First-principles data

KInH$_3$ (Pm$\bar{3}$m, #221) by PBEsol => density 3.55 g/cm³, states at Fermi level 0.13 per eV per atom